According to PET-OMAD-S (machine-learned potential), hexagonal diamond elemental silicon has a volume of the conventional unit cell (4 atoms) of 80.13 Å³.

According to r2SCAN, As4 Hf3 Ti4 Zr1 (Amm2) has a volume of the conventional unit cell of 416.4 Å³, a number of formula units Z of 2 and a volume per atom of 17.35 Å³.

At the r2SCAN+rVV10 level, K1 Sb10 Sn1 Ti9 (P6/mmm) shows a volume of the conventional unit cell of 509.2 Å³ and a number of formula units Z of 1.

At the r2SCAN0 level, caesium hexafluorohafnate (P3̄m1) shows a volume of the conventional unit cell of 175.1 Å³ and a number of formula units Z of 1.

At the HSEsol level, Cs1 Cu1 S3 Zr1 (Cmcm) shows a volume of the conventional unit cell of 557.0 Å³ and a number of atoms in the cell of 24.

At the r2SCAN+D4 level, Ga1 Y1 (Cmcm) shows a volume of the conventional unit cell of 189.4 Å³ and a number of formula units Z of 4.

At the MACE-MPA-0 (machine-learned potential) level, Br3 Cl1 Rb4 (Im3̄m) shows a volume of the conventional unit cell of 569.9 Å³ and a number of formula units Z of 2.

At the PET-OMat-S (machine-learned potential) level, Mo1 Pd4 W1 (P4/mmm) shows a volume of the conventional unit cell of 91.86 Å³, a number of formula units Z of 1 and a volume per atom of 15.31 Å³.

According to HSE06, Cd3 Hg1 S2 Se2 (R3m) has a volume of the conventional unit cell (hexagonal axes) of 655.6 Å³, a number of formula units Z of 3 and a volume per atom of 27.32 Å³.

At the SCAN+rVV10 level, Mg2NH (Fd-3m) shows a volume of the conventional unit cell of 700.0 Å³, a number of formula units Z of 16 and a volume per atom of 10.94 Å³.

At the r2SCAN level, C2 Fe1 Na2 O6 (R3̄) shows a volume of the conventional unit cell (hexagonal axes) of 347.5 Å³, a number of atoms in the cell of 33 and a volume per atom of 10.53 Å³.

At the r2SCAN level, Ru5NiAl6 (P4/mmm) shows a volume of the conventional unit cell of 156.6 Å³ and a number of formula units Z of 1.

According to Stillinger-Weber (force field), Cd2 Hg2 S1 Se3 (R3m) has a volume of the conventional unit cell (hexagonal axes) of 652.2 Å³ and a number of formula units Z of 3.

According to PET-MAD-S 1.6 (machine-learned potential), Ag1 Sn1 Sr1 (P6̄2m) has a volume of the conventional unit cell of 242.7 Å³ and a number of formula units Z of 3.

At the EAM (force field) level, Ag1 Ta1 (Cmmm) shows a volume of the conventional unit cell of 72.34 Å³ and a number of atoms in the cell of 4.

According to r2SCAN, Li2LaGdF8 (I-4) has a volume of the conventional unit cell (Z = 2) of 312.7 Å³.

According to PBEsol+D3(BJ), Cd2 Hg3 S5 (R3m) has a volume of the conventional unit cell (hexagonal axes, 30 atoms) of 737.3 Å³.

According to PBE, N3 Nb1 Ta2 (P6̄2m) has a volume of the conventional unit cell of 65.58 Å³, a number of atoms in the cell of 6 and a volume per atom of 10.93 Å³.

According to r2SCAN+rVV10, Br1 Ca2 H3 (P3̄m1) has a volume of the conventional unit cell (6 atoms) of 88.56 Å³ and a volume per atom of 14.76 Å³.

According to PET-MAD-S 1.6 (machine-learned potential), Mo1 Si6 Ti2 (C222) has a volume of the conventional unit cell (18 atoms) of 244.2 Å³.

According to PET-OMat-S (machine-learned potential), Au5 Ni1 (C2/m) has a volume of the conventional unit cell (Z = 2) of 201.3 Å³.

According to r2SCAN+rVV10, calcium carbodiimide (R3̄m) has a volume of the conventional unit cell (hexagonal axes) of 171.7 Å³ and a number of formula units Z of 3.

According to PBE, Br3 K1 Na1 (R3̄c) has a volume of the conventional unit cell (hexagonal axes, Z = 6) of 1006 Å³ and a volume per atom of 33.53 Å³.

According to r2SCAN, Al3 B1 P3 Sb1 (P3m1) has a volume of the conventional unit cell (8 atoms) of 162.5 Å³ and a volume per atom of 20.31 Å³.

At the MACE-MPA-0 (machine-learned potential) level, Ag2 Al2 Cu1 Ir1 (P4̄m2) shows a volume of the conventional unit cell of 109.5 Å³ and a number of formula units Z of 1.

According to r2SCAN+rVV10, Fe1 Sb1 Zr1 (P6₃mc) has a volume of the conventional unit cell (6 atoms) of 111.6 Å³.

According to HSE06, disodium telluride (P4/nmm) has a volume of the conventional unit cell (6 atoms) of 179.7 Å³.

According to r2SCAN, Ca2 Ge1 Pd2 (P4/mbm) has a volume of the conventional unit cell of 209.9 Å³, a number of formula units Z of 2 and a volume per atom of 20.99 Å³.

At the PBEsol level, Br3 Cs1 Ga1 (C2/m) shows a volume of the conventional unit cell of 766.2 Å³ and a number of formula units Z of 4.

At the PBEsol level, scandium orthoniobate (Cmmm) shows a volume of the conventional unit cell of 141.3 Å³ and a number of formula units Z of 2.

At the PBEsol level, Cd1 O2 Zn1 (P3m1) shows a volume of the conventional unit cell of 55.21 Å³ and a number of formula units Z of 1.

According to PBE, Ge1 S6 Si1 W1 (P2) (remark: doubtful) has a volume of the conventional unit cell (9 atoms) of 296.8 Å³ and a volume per atom of 32.98 Å³.